Computed values

## Mg7Si8O22(O2) (C2/m)
r²SCAN results
electronic permittivity: 2.52
ionic permittivity: 3.50
refractive index: 1.59
birefringence: 0.022
reflectance below the gap: 0.052
electronic polarisability: 36.3 Å³ per formula unit

## ThCu3Al2 (Cmmm)
r²SCAN results
quadrupole coupling size (Al): 2.26 MHz
highest NQR line (Al): 0.628 MHz